PdPtF6 [R-3] by r²SCAN => molar heat capacity at constant volume at 50 K 36.0 J/(mol K), molar heat capacity at constant volume at 100 K 81.6 J/(mol K), molar heat capacity at constant volume at 200 K 137.6 J/(mol K), molar heat capacity at constant volume at 298 K 164.0 J/(mol K), molar heat capacity at constant volume at 600 K 188.8 J/(mol K), molar heat capacity at constant volume at 1000 K 195.2 J/(mol K)
triclinic Ag4Au3In2 [P-1] by r²SCAN => energy above hull (E_hull) 36 meV per atom, energy of cohesion 3.07 eV per atom, N(EF) 0.27 per eV per atom, band-structure Sommerfeld coefficient γ_band 5.67 mJ/(mol K²), density 12.63 g/cm^3, SOC-corrected formation energy -0.116 eV per atom
rhombohedral PtCo3Ni [R3m], uniaxial strain ε = -0.75% along [010] by PBEsol+DMFT => Sommerfeld coefficient γ 69.40 mJ/(mol K²)
RbYO2 [R-3m] by r²SCAN => phonon entropy at 50 K 9.6 J/(mol K), phonon entropy at 100 K 32.0 J/(mol K), phonon entropy at 200 K 74.0 J/(mol K), phonon entropy at 298 K 106.4 J/(mol K), phonon entropy at 600 K 171.2 J/(mol K), phonon entropy at 1000 K 220.8 J/(mol K)
monoclinic GdWO4Cl [C2/m] by r²SCAN => phonon entropy at 50 K 21.7 J/(mol K), phonon entropy at 100 K 62.3 J/(mol K), phonon entropy at 200 K 133.0 J/(mol K), phonon entropy at 298 K 184.8 J/(mol K), phonon entropy at 600 K 290.5 J/(mol K), phonon entropy at 1000 K 375.2 J/(mol K)
tetragonal Hf2FeRh [P4/mmm] by r²SCAN => energy above hull (E_hull) 14 meV per atom, energy of cohesion 6.27 eV per atom, N(EF) 0.52 per eV per atom, band-structure Sommerfeld coefficient γ_band 4.88 mJ/(mol K²), density 13.02 g/cm^3, SOC-corrected formation energy -0.567 eV per atom
orthorhombic CoZn5 [Cmmm] by r²SCAN => energy above hull (E_hull) 64 meV per atom, energy of cohesion 2.02 eV per atom, N(EF) 0.28 per eV per atom, band-structure Sommerfeld coefficient γ_band 3.90 mJ/(mol K²), density 8.15 g/cm^3
orthorhombic USe2Cl [Cmcm] by r2SCAN+rVV10 => energy above hull (E_hull) 126 meV per atom, energy of cohesion 4.65 eV per atom, N(EF) 0.35 per eV per atom, band-structure Sommerfeld coefficient γ_band 3.36 mJ/(mol K²), density 7.06 g/cm^3, SOC-corrected formation energy -1.492 eV per atom